Simulation summary

DFT-r2SCAN gives BaAuInAl2 (I4mm) a shortest Au–Al bond length of 2.60 Å, a shortest In–Al bond length of 2.85 Å and a shortest Ba–In bond length of 3.49 Å.